Calculations on TmAsSe [P4/nmm] with r2SCAN+rVV10, with independent particles yield a thin-film extinction coefficient (k) at λ = 248 nm of 1.95 and a real part of the film's complex refractive index at 248 nm of 2.67.